Calculated properties

Task: estimate the r2SCAN result for tetragonal Al2CaPd2 (space group I4/mmm).
Answer: hyperbolic window width 0.00 eV and mean interband ε″ (800–2500 nm) 31

Q: What does PBEsol give for tetragonal LaPb2PtSi (space group I4mm)?
A: The V/N is 24.1 A^3/atom.

Task: estimate the PBEsol+DMFT result for monoclinic FeNi2Pd8 (space group C2/m).
Answer: largest long-lived d-shell local moment in the paramagnetic state 3.078 μB and largest instantaneous d-shell magnetic moment 3.175 μB

Task: estimate the r2SCAN result for hexagonal CuDyIn (space group P-62m).
Answer: PDOS(EF) of dysprosium 5d orbitals per eV per atom of Dy 0.57, PDOS(EF) of copper 3d orbitals per eV per atom of Cu 0.062, PDOS(EF) of indium 5s orbitals per eV per atom of In 0.019 and PDOS(EF) of indium 5p orbitals per eV per atom of In 0.27

Task: estimate the r2SCAN result for MnRh4CuIn2 (space group P4/mmm).
Answer: largest sphere-integrated spin magnetisation 4.00 μB

Task: estimate the mBEEF result for monoclinic Mo2PtSe6 (space group C2/m) (remark: doubtful: it includes the strain energy of another functional's geometry).
Answer: formation energy from the elements -0.43 eV per atom

Task: estimate the r2SCAN+rVV10 result for rhombohedral PTe2Ti2 (space group R-3m).
Answer: density of states at the Fermi energy including spin-orbit interaction 0.40 per eV per atom

Q: What does HSE06 give for monoclinic NiRbRhS3 (space group P21/m)?
A: The calculated lowest direct bandgap is 2.07 eV.